First-principles data

Within r²SCAN+rVV10, OsTe3 [Pnnm] is found to have a bulk modulus of 72 GPa.

Within DFT-r2SCAN, La3O3S [R-3] is found to have a bulk modulus of 90 GPa.